Simulation summary

- monoclinic Zr2TiNiPd3As4 in Pm: r2SCAN meta-GGA volume of the conventional unit cell 189.5 Å³, number of formula units Z 1
- trigonal ordered Hg0.5Cd0.5Se in P3m1: DFT (PBEsol) cell volume V 114.4 Å³, number of atoms in the cell 4
- tetragonal Ni-Al compound Ni2Al3 in I4/mmm: MACE-MPA-0 (machine-learned potential) unit cell volume (10 atoms) 126.5 Å³, volume per atom 12.65 Å³
- α-indium(I) chloride in P213: AM05 cell volume (Z = 32) 1850 Å³
- tetragonal GeSi5 in I-4m2: r2SCAN meta-GGA volume of the unit cell 246.4 Å³, number of formula units Z 2
- hexagonal Hf3Co3GeSi2 in P-62m: DFT (PBE) cell volume V (9 atoms) 133.4 Å³
- cubic strontium calcium titanium oxide (SrCaTi2O6) in Fm-3m: DFT-LDA cell volume V 450.7 Å³, number of formula units Z 4, volume per atom 11.27 Å³
- AgCd2GaS4 in Pmn21: DFT (PBEsol) unit cell volume (16 atoms) 365.5 Å³
- monoclinic antimony telluride in Cm: rVV10 conventional cell volume 346.0 Å³, number of formula units Z 2
- trigonal Ca3Al3Sn2VO14 in P321: MACE-MPA-0 (machine-learned potential) unit-cell volume (23 atoms) 296.8 Å³
- monoclinic calcium magnesium germanide (CaMgGe2) in C2/m: r2SCAN meta-GGA unit cell volume 786.6 Å³, number of formula units Z 8
- orthorhombic GeHfO4 in Cmmm: LDA+U cell volume V 129.7 Å³, number of atoms in the cell 12, volume per atom 10.81 Å³
- ScOI in I4/m: r²SCAN+rVV10 cell volume V 532.8 Å³, number of atoms in the cell 24, volume per atom 22.20 Å³
- MgCo6As3P in Amm2: r2SCAN meta-GGA cell volume V 273.9 Å³, number of atoms in the cell 22
- ZnAl3 in C2/m: HSE06 hybrid DFT unit cell volume (8 atoms) 129.2 Å³
- monoclinic hexaindium heptasulfide in P21/m: r2SCAN meta-GGA cell volume (Z = 2) 609.2 Å³, volume per atom 23.43 Å³
- trigonal SnPb2SeTe2 in P-3m1: PET-OMat-S (machine-learned potential) unit cell volume (6 atoms) 196.6 Å³
- rhombohedral Ag8SeF6 in R-3: r2SCAN meta-GGA unit cell volume (hexagonal axes) 735.8 Å³, number of formula units Z 3
- tetragonal palladium indium antimonide (PdInSb4) in P4/mmm: SevenNet-l3i5 (machine-learned potential) (remark: doubtful: it relaxed to a cell whose proportions differ from the given one's by over 8%) unit cell volume (6 atoms) 183.3 Å³, volume per atom 30.54 Å³
- trigonal copper(I) telluride in P-3m1: DFT-LDA unit cell volume (Z = 2) 104.8 Å³
- hexagonal ordered Zr0.5Ti0.5S2 in P-6m2: rev-vdW-DF2 conventional cell volume 124.1 Å³, number of atoms in the cell 6, volume per atom 20.69 Å³
- monoclinic lanthanum iridium oxide (La5Ir2O12) in C2/m: r2SCAN meta-GGA conventional cell volume (38 atoms) 586.0 Å³
- orthorhombic W2MoGe2Si4 in Fmm2: rev-vdW-DF2 conventional cell volume (36 atoms) 515.7 Å³
- rhombohedral cadmium zinc sulfide (CdZn4S5) in R3m: Stillinger-Weber (force field) unit-cell volume (hexagonal axes) 621.7 Å³, number of formula units Z 3
- tetragonal zinc rhodium nickel carbide (ZnRh2NiC) in P4/mmm: DFT-LDA unit cell volume (5 atoms) 57.90 Å³
- Li2TiO3 in C2/c: DFT-LDA unit cell volume 197.5 Å³, number of formula units Z 4
- tetragonal Ag-Pt compound Ag2Pt5 in I4/mmm: r²SCAN+SOC cell volume (Z = 2) 220.8 Å³
- half-Heusler YNiSb: vdW-DF3-opt2 unit cell volume (12 atoms) 252.1 Å³
- CuTlS2 in P-4m2: DFT (PBEsol) unit cell volume (Z = 1) 87.21 Å³, volume per atom 21.80 Å³
- CaCu6Ge2 in P4/mmm: r2SCAN meta-GGA unit cell volume 132.5 Å³, number of atoms in the cell 9, volume per atom 14.72 Å³
- orthorhombic titanium niobium silicide (TiNbSi2) in Immm: DFT (PBE) unit-cell volume (8 atoms) 122.3 Å³
- Cs3Tm3PaS8 in R-3m: r²SCAN+rVV10 volume of the conventional unit cell (hexagonal axes, Z = 3) 1339 Å³, volume per atom 29.76 Å³